DFT results

At the r2SCAN+U level, MnCr2TiO6 (space group R3) shows a conduction-band density-of-states effective mass of 12 m_e, an effective density of states in the conduction band at room temperature of 1e+21 cm⁻³, a spacing of the two lowest conduction bands in the spin channel of the CBM of 0.00 eV, a spin splitting between the conduction band edges of 0.02 eV, an effective mass (holes) of 3.9 m_e and an effective hole mass for density of states calculations of 5.5 m_e.

According to r2SCAN+rVV10, HfSbSe4 (space group C2/m) has a 46 component of the elastic stiffness tensor in Voigt notation of -14.3 GPa.

At the r2SCAN meta-GGA level, Ni3InN (space group Pm-3m) shows an optical reflectivity R at 450 nm of 39 %, an optical reflectivity R at 550 nm of 38 %, an optical reflectivity R at 633 nm of 34 % and an optical reflectivity R at 650 nm of 35 %.

According to r2SCAN meta-GGA, C14 Laves phase UNi2 has a real dielectric function ε_1(633 nm) of -1.1 and a dielectric loss factor ε″ at 633 nm wavelength of 34.

At the HSE06 hybrid DFT level, SrAu2P2 (space group I4/mmm) shows a lowest ω_opt(Γ) (< 0 if imaginary) of -83.18 cm-1.

According to HSE06 hybrid DFT, orthorhombic LaYbO3 (space group Pnma) has a high-frequency dielectric constant of 4.08, a refractive index of 2.02, an optical anisotropy Δn of 0.052, an optical reflectivity at photon energies below E_g of 0.114 and an electronic contribution to the polarizability of 8.93 Å³ per formula unit.

According to r2SCAN meta-GGA, Mo2P3 (space group P-6m2) ((0001) plane strained biaxially by +2.25%) (remark: without LO-TO splitting) has a top zone-centre optical mode of 556 cm-1.

According to r2SCAN meta-GGA, Ba3Cu3Si2 (space group R-3m) has an interband contribution to ε_2 at 3 eV of 8.4 and an interband contribution to ε_2 at 5 eV of 6.4.

At the r2SCAN meta-GGA level, YMgPd (space group P-62m) shows a λ_e-ph of 0.66, a percentage of the electron-phonon coupling constant λ from the three lowest branches of 27 %, a T_c of 2.6 K, a T_c^aniso of 2.8 K, a McMillan superconducting critical temperature of 2.9 K and a critical temperature T_c estimated with the Allen–Dynes equation of 3.0 K.

According to r2SCANh, CsLu7Se11 (space group Cmce) (structure from r2SCAN with the rVV10 vdW correction) has a calculated band gap E_g of 2.34 eV.

At the r2SCAN meta-GGA level, a neutral Sn vacancy (V_Sn) in Fe3SnGe2 (space group P6/mmm) (at the Sn-rich extreme) shows an unrelaxed formation energy E_f of 1.80 eV and a change in net magnetic moment of 0.4 Bohr magnetons.

At the r2SCAN+rVV10 level, C6H18B10O2 (space group P-1) shows a m_e* of 6.30 m_e.

At the r2SCAN shifted to the HSE06 gap level, Ba6Ca2Ru3TaO18 (space group Cm) shows a static index of refraction (electronic only) of 2.15, a high-frequency dielectric constant of 4.63, a n at 589 nm of 2.26, a zero-frequency electronic birefringence Δn(0) of 0.058, a birefringence at 589 nm of 0.097 and a direct-transition absorption onset at α = 1 × 10⁴ cm⁻¹ of 2.79 eV.

At the r2SCAN meta-GGA level, clinobarylite (BaBe2Si2O7) shows a maximum Pockels coefficient r_max of 0.87 pm/V, a maximum electro-optic figure of merit n³r of 4.34 pm/V and a largest n³r divided by the dielectric constant along the field of 0.49 pm/V.

At the r2SCAN meta-GGA level, the (100) Ni3Ge surface (space group I4/mmm) (9.0 Å thick film) shows an average DOS within approximately ±0.2 eV of the Fermi level of 0.920 states/eV per atom.

According to r2SCAN+rVV10, Ba2TiS4 (space group Pnma) (T = 300 K) has a phononic part of the thermal conductivity for heat flow along the crystallographic a axis of 0.58 W/m·K, a κ_lat (b axis) of 0.57 W/m·K and a κ_L,c of 0.46 W/m·K.

According to r2SCAN meta-GGA, SrGa3(BO3)4 (space group R32) has a gallium 4s occupation number per atom of 0.5, a band center ε_4s − E_F of occupied Ga states of -6.81 eV, a gallium 4p occupation number per atom of 0.8, a band center ε_4p − E_F of occupied Ga states of -4.59 eV, a boron 2p occupation number per atom of 1.0 and a band center ε_2p − E_F of occupied B states of -4.43 eV.

At the r2SCAN+rVV10 with HSE06 band edges level, O on As's site in MgGa2SnAs4 (space group I-42m) shows a zero-phonon transition energy for electron capture by the q = 0 defect of 0.73 eV, a relaxation energy for electron capture in charge state 0 of 0.44 eV, an average phonon energy for electron capture in charge state 0 of 22 meV, a lower bound on the HR factor for electron capture at charge 0 of 20.4 and a classical barrier for nonradiative electron capture in the 0 charge state of 0.05 eV.

According to HSE06 hybrid DFT, TiNb2Ru4Al (space group R-3m) (+2% biaxial strain parallel to (0001), zero out-of-plane strain) has a calculated band gap E_g of 0.00 eV.

At the r2SCAN+U level, Sr2MnO4 (space group P21/c) shows a largest spin magnetic moment in an atom-centered sphere of 2.33 Bohr magnetons and an energy of the lowest competing magnetic order relative to the lowest altermagnetic order of -3.8 meV per magnetic atom. In experiments on Sr2MnO4 (K2NiF4 type, I4/mmm), the ordered moment is 2.42 μB (for Mn, along c, neutron diffraction).

According to BLYP, Pd3InSn2 (space group P63/mmc) (remark: doubtful: it includes the strain energy of another functional's geometry) has a formation energy of -0.24 eV/atom.

According to r2SCAN meta-GGA, a neutral Ag vacancy (V_Ag) in BaAgSF (space group P4/nmm) (at the Ag-rich extreme) has an unrelaxed formation energy E_f of 1.11 eV.

At the r2SCAN+rVV10 level, C13H11ClO3 (space group P21) shows an energy spacing of the two uppermost valence bands of 0.00 eV.

At the r2SCAN with HSE06 band edges level, O on the As site (O_As) in Na8GeAs4 (space group Fd-3m) shows a (0/1+) defect level above the top of the valence band of 0.69 eV and a (0/1+) defect level below the bottom of the conduction band of 0.02 eV.